Computed values

Calculations on YIn4N5 (space group I4/m) with PBEsol yield a volume of the conventional unit cell of 258.8 Å³, a number of formula units Z of 2 and a volume per atom of 12.94 Å³.
With r2SCANh, we obtain for Bi1 Ca6 Cu6 P4 Sb1 (space group P-6) a cell volume V of 365.9 Å³ and a number of formula units Z of 1.
Calculations on barium tin oxide (Ba2Sn3O8) (space group C2/m) with HSE06 yield a cell volume of 419.2 Å³, a number of atoms in the cell of 26 and a volume per atom of 16.12 Å³.
With PBEsol, we obtain for β-tungsten oxide (W10O29) a cell volume V of 1077 Å³, a number of formula units Z of 2 and a volume per atom of 13.80 Å³.
With r2SCAN, we obtain for Ca3Mg6SnGeSi3 (space group P63) a unit-cell volume of 632.2 Å³ and a number of formula units Z of 2.
Calculations on intermetallic Ag7Al (space group Pmmm) with PBEsol yield a unit cell volume of 131.7 Å³ and a number of formula units Z of 1.
With r2SCAN, we obtain for strontium palladium phosphide (SrPd3P2) (space group C2/m) a cell volume V (Z = 4) of 418.3 Å³.
Calculations on I2 O6 S1 (space group C2/c) with r2SCAN+rVV10 yield a unit cell volume of 571.7 Å³ and a number of formula units Z of 4.
With PET-OMat-S (machine-learned potential), we obtain for spinel Sn3N4 a unit cell volume (Z = 8) of 763.2 Å³.
Calculations on titanium nickel germanide (TiNiGe) (space group Pnma) with MACE-MPA-0 (machine-learned potential) yield a unit-cell volume (Z = 4) of 169.4 Å³.
With r2SCAN, we obtain for magnesium cadmium sulfide (Mg2Cd5S7) (space group R3m) a unit-cell volume (hexagonal axes, 42 atoms) of 1033 Å³.
With MACE-MPA-0 (machine-learned potential), we obtain for barium lanthanum copper oxide (BaLaCuO4) (space group I4mm) a volume of the conventional unit cell (Z = 2) of 205.2 Å³.